Simulation summary

1. TiFePb in Cmcm: EAM (force field) unit cell volume (Z = 4) 233.0 Å³
2. GaAl<sub>2</sub>As<sub>3</sub> in P3m1: r2SCAN conventional cell volume (Z = 2) 273.9 Å³
3. orthorhombic strontium hafnate in Pnma: r2SCAN cell volume (20 atoms) 272.8 Å³, volume per atom 13.64 Å³
4. SrRuIrSi<sub>2</sub> in I-4m2: AM05 cell volume 175.5 Å³, number of atoms in the cell 10